Computed values

At the the RPA on formation and cohesion (on r²SCAN's orbitals) level, CZSiS [No. 7] shows a cohesive energy in the random-phase approximation of 3.60 eV per atom and an ACFDT-RPA formation energy of -0.719 eV per atom.